Task: estimate the rev-vdW-DF2 result for BN [Fmm2].
Answer: unit cell volume (Z = 4) 72.11 Å³

Task: estimate the r2SCAN meta-GGA result for Ga2AsSb [Pmn21].
Answer: unit-cell volume 410.7 Å³ and number of formula units Z 4

Task: estimate the r2SCAN meta-GGA result for Gd1 Pt1 [Pnma].
Answer: unit cell volume (Z = 4) 180.9 Å³ and volume per atom 22.61 Å³

Task: estimate the r2SCAN meta-GGA result for Ge1 O4 Ti1 [I41md].
Answer: unit cell volume 238.6 Å³ and number of formula units Z 4

Q: What does r2SCAN meta-GGA give for Mo13 W3 [Amm2]?
A: The cell volume V (32 atoms) is 502.1 Å³.

Q: What does HSE06+D3 give for Hg1 I1 Sb1 Zn1 [Pmma]?
A: The unit cell volume is 524.6 Å³, the number of atoms in the cell is 16 and the volume per atom is 32.79 Å³.

Q: What does r2SCAN meta-GGA give for C1 N7 Ti8 [Fm-3m]?
A: The unit cell volume is 611.2 Å³ and the number of formula units Z is 4.

Task: estimate the HSE06 hybrid DFT result for LaMnAsO6 [P312].
Answer: cell volume V (9 atoms) 109.2 Å³

Task: estimate the HSE06 hybrid DFT result for Mg1 N2 Ti1 [Fd-3m].
Answer: unit cell volume (Z = 16) 618.9 Å³ and volume per atom 9.670 Å³

Task: estimate the SevenNet-l3i5 (machine-learned potential) result for Pd1 Si2 Zr2 [P4/mbm].
Answer: unit-cell volume (10 atoms) 171.7 Å³ and volume per atom 17.17 Å³

Task: estimate the DFT-LDA result for Nb3IrB4 [Pmmm].
Answer: volume of the conventional unit cell 84.80 Å³, number of atoms in the cell 8 and volume per atom 10.60 Å³

Task: estimate the HSE06 hybrid DFT result for Bi1 Li1 Sr1 [P-62m].
Answer: cell volume V (Z = 3) 267.9 Å³

Q: What does MS-B86bl give for F6 Os1 Rb1 [R-3m]?
A: The volume of the conventional unit cell (hexagonal axes, Z = 3) is 473.5 Å³.

Q: What does GFN1-xTB (tight binding) give for S1 Se1 W1 [P-6m2]?
A: The unit cell volume is 107.1 Å³, the number of formula units Z is 2 and the volume per atom is 17.85 Å³.

Q: What does DFT-LDA give for Au2 Ni1 Sn1 [P4/mmm]?
A: The volume of the conventional unit cell is 63.71 Å³ and the number of atoms in the cell is 4.

Task: estimate the r2SCAN meta-GGA result for Ag1 Se2 Te1 [I4mm].
Answer: volume of the unit cell (8 atoms) 194.2 Å³

Task: estimate the r2SCAN+rVV10 result for Ba1 Br1 Te1 Tl1 [R-3m].
Answer: unit-cell volume (hexagonal axes) 954.7 Å³ and number of formula units Z 6

Task: estimate the GAM result for Ge1 Mg1 Zn1 [F-43m].
Answer: volume of the conventional unit cell (Z = 4) 247.3 Å³

Task: estimate the rVV10 result for Kr [Fm-3m].
Answer: unit cell volume (4 atoms) 169.0 Å³ and volume per atom 42.25 Å³

Task: estimate the DFT (PBEsol) result for La3GaSi [P21/m].
Answer: unit cell volume (Z = 2) 260.7 Å³ and volume per atom 26.07 Å³

Q: What does r2SCAN meta-GGA give for Ba3Pt7B2 [R-3m]?
A: The cell volume V (hexagonal axes, Z = 3) is 667.1 Å³.

Task: estimate the DFT (PBEsol) result for Ag1 Cu1 Hg1 Se4 Si1 [I-4].
Answer: volume of the unit cell (16 atoms) 375.9 Å³

Task: estimate the DFT (PBEsol) result for Mo1 Nb2 Ta1 W2 [C2/m].
Answer: unit-cell volume (24 atoms) 393.5 Å³

Q: What does DFT-LDA give for Ir1 Mo1 Pt7 [Fmm2]?
A: The volume of the conventional unit cell is 526.7 Å³ and the number of atoms in the cell is 36.

Q: What does MACE-MPA-0 (machine-learned potential) give for Ir1 La1 O6 Sb1 [P312]?
A: The unit cell volume (Z = 1) is 127.7 Å³.

Task: estimate the r2SCAN+D3(BJ) result for PbP2O6F2 [P-3].
Answer: conventional cell volume (11 atoms) 150.8 Å³ and volume per atom 13.71 Å³

Q: What does r2SCAN meta-GGA give for Co3 Si7 Y3 [Amm2]?
A: The cell volume (Z = 2) is 411.6 Å³.

Q: What does DFT (PBEsol) give for C2 Ge1 Si7 [Imm2]?
A: The cell volume is 319.2 Å³ and the number of atoms in the cell is 20.

Q: What does PET-OMat-S (machine-learned potential) give for V6BiSb [P-6m2]?
A: The volume of the conventional unit cell is 128.5 Å³, the number of formula units Z is 1 and the volume per atom is 16.06 Å³.

Task: estimate the PBE+rVV10L result for rock-salt HfN [Fm-3m].
Answer: conventional cell volume (8 atoms) 92.64 Å³ and volume per atom 11.58 Å³

Task: estimate the PET-OMAD-S (machine-learned potential) result for Ir1 Sb2 Sc6 [P-62m].
Answer: volume of the unit cell 194.1 Å³, number of atoms in the cell 9 and volume per atom 21.57 Å³

Q: What does r2SCAN meta-GGA give for Ag1 La1 Sn1 Y1 [F-43m]?
A: The unit cell volume is 439.0 Å³ and the number of atoms in the cell is 16.